KGaBr6 (space group #1) (-1% [001] uniaxial strain) was studied in DFT (LDA) (remark: doubtful), where its m_h* (harmonic average over directions) equals 3.062 mₑ. MnOsAl (space group P4/nmm) (+2% uniaxial strain along [100]) was studied in DFT-r2SCAN, where its lowest zone-center optical phonon frequency (negative if imaginary) equals 130.2 cm^-1. Mo3Zn3N (space group #227) was studied in Boltzmann equation in r²SCAN (remark: without scattering by electrons; metallic, and in good metals electrons carry most of the heat; the lattice part leaves out scattering by electrons, so may be too high), where its ratio of largest to smallest principal lattice thermal conductivity at room temperature from the phonon Boltzmann equation at the r²SCAN level equals 1.00, its smallest principal value of the lattice thermal conductivity tensor at room temperature from the Boltzmann transport equation with r²SCAN equals 8.92 W m⁻¹ K⁻¹, its isotropic average of the lattice thermal conductivity tensor at room temperature (Boltzmann transport, r2SCAN meta-GGA) equals 8.92 W m⁻¹ K⁻¹ and its r2SCAN orientationally averaged lattice thermal conductivity κ_lat for 20 nm grains at room temperature equals 3.07 W m⁻¹ K⁻¹. Within DFT-r2SCAN, Ti4GeB2P (space group P-6m2) is found to have a mean density of states in a window of roughly ±0.4 eV centred on E_F of 0.427 states/eV per atom. Ge on Al's site next to N on O's site in α-Al2O3 (space group R-3c) was studied in DFT-HSE06 (remark: Ge_Al–N_O(+4) may not be converged; shallow levels aren't counted), where its most positive stable charge state equals 4 e. SnHfO3 (space group #11) was studied in DFT-PBEsol (remark: without LO-TO splitting), where its highest optical phonon frequency at Γ equals 662 cm^-1. Within DFT-HSE06, interstitial C in non-crystalline O0.6Sc0.4 (mean across sites) (remark: this method failed its lab check; a learned potential made the glass) is found to have a (-/+) defect level above the top of the valence band of 3.49 eV, a (-/+) defect level below the bottom of the conduction band of 1.99 eV, a (2-/0) defect level above the top of the valence band of 3.60 eV, a (2-/0) defect level below the bottom of the conduction band of 1.88 eV, a (4-/2-) defect level above the top of the valence band of 4.10 eV and a (4-/2-) defect level below the bottom of the conduction band of 1.38 eV. NbNiB (space group #63) was studied in DFT-r2SCAN, where its interband part of Im ε(ω) at a photon energy of 3 eV equals 22 and its interband part of Im ε(ω) at a photon energy of 5 eV equals 9.8. Pr3MnBi5 (space group P63/mcm) was studied in r²SCAN+rVV10, where its avg. Bader charge (Pr) equals 1.43 e, its avg. Bader charge (Mn) equals 0.66 e and its avg. Bader charge (Bi) equals -0.99 e. Within DFT-r2SCAN, WMoCr (space group #107) is found to have a spectral reflectance R(λ) at 450 nm of 60 %, a spectral reflectance R(λ) at 550 nm of 60 %, a spectral reflectance R(λ) at 633 nm of 58 % and a spectral reflectance R(λ) at 650 nm of 57 %. Ba2OS (space group #36) was studied in DFT-HSE06, where its calculated lowest direct bandgap equals 3.32 eV and its bandgap calculated with spin–orbit coupling (SOC) equals 3.25 eV. Within r²SCAN with HSE06 band edges, 2H-copper aluminum oxide is found to have a Fermi-level limit for hole doping measured upward from the top of the valence band of -1.48 eV and an n-type doping limit below the CBM of 1.32 eV. cesium hydroxide (space group #36) was studied in vdW-DF3-opt2, where its lattice constant a equals 4.313 Å, its b-axis length equals 11.292 Å and its cell length c equals 4.408 Å. Within DFT-r2SCAN, NbZnGaAl (space group #119) is found to have a density ρ of 6.76 g/cm³, an energy relative to competing phases of 80 meV atom⁻¹, an E_coh of 3.89 eV atom⁻¹ and a N(E_F) of 0.34 per eV per atom. Within r²SCAN+rVV10, Hf15Al7.9La6.8Zr6.1O64.2 glass (remark: a learned potential made the glass) is found to have a harmonic specific heat at 100 K of 0.141 J g⁻¹ K⁻¹, a harmonic specific heat at 150 K of 0.213 J g⁻¹ K⁻¹, a harmonic specific heat at 200 K of 0.271 J g⁻¹ K⁻¹, a harmonic specific heat at 250 K of 0.314 J g⁻¹ K⁻¹, a harmonic specific heat at room temperature of 0.345 J g⁻¹ K⁻¹ and a harmonic specific heat at 400 K of 0.386 J g⁻¹ K⁻¹. manganese aluminum (space group #51) was studied in DFT-r2SCAN, where its (ρλ)_max (worst transport axis) equals 28.9 ×10⁻¹⁶ Ω m². Co3PtTe8 (space group #12) was studied in r²SCAN+rVV10, where its geometric thickness of one layer (without vdW radii) equals 2.95 Å, its bulk interlayer spacing equals 5.44 Å and its min. interlayer contact length equals 3.45 Å. Within rev-vdW-DF2, ThOTe (space group P4/nmm) is found to have a formation energy per atom of -2.7 eV atom⁻¹. Within DFT-r2SCAN, Mg6Pd (space group #63) is found to have a r2SCAN λ⟨ω²⟩ with spin-orbit correction where applied of 112 meV² and an ω_log (r2SCAN, with any SOC correction) of 16.5 meV. NaLi2VS2Se2 (space group #35) was studied in DFT-HSE06, where its calculated band gap equals 2.7 eV. Within DFT-r2SCAN, Ta substituting for In in non-crystalline O0.5714In0.1429Ga0.1429Zn0.1429 (mean across sites) (remark: the same calculation in HSE06 failed its lab check; a learned potential made the glass) is found to have a (0/2+) defect level above the top of the valence band of 2.08 eV. MgHf4S8 (space group #12) was studied in DFT-r2SCAN, where its mean density of states in a window of roughly ±0.4 eV centred on E_F equals 0.338 states/eV per atom. Mn2O(PO4) (space group #2) was studied in DFT-HSE06, where its max abs(m) in Mn atomic spheres equals 4.21 μB. non-crystalline Zr0.57Mg0.43O1.57 was studied in r²SCAN+rVV10 (remark: a learned potential made the glass; this method failed its lab check; its conductivities tend to be low), where its thermal conductivity at 100 K from Allen-Feldman theory equals 0.488 W m⁻¹ K⁻¹, its thermal conductivity at 150 K from Allen-Feldman theory equals 0.713 W m⁻¹ K⁻¹, its thermal conductivity at 200 K from Allen-Feldman theory equals 0.874 W m⁻¹ K⁻¹, its thermal conductivity at 250 K from Allen-Feldman theory equals 0.984 W m⁻¹ K⁻¹, its thermal conductivity at 400 K from Allen-Feldman theory equals 1.15 W m⁻¹ K⁻¹ and its thermal conductivity at 500 K from Allen-Feldman theory equals 1.20 W m⁻¹ K⁻¹.